Calculated properties

crystal; symmetry; theory; result
ScF3; P6/mmm; r2SCAN; nearest neighbours (Sc–F) 2.02 Å
CsSeS; P-1; LDA; bulk modulus 20 GPa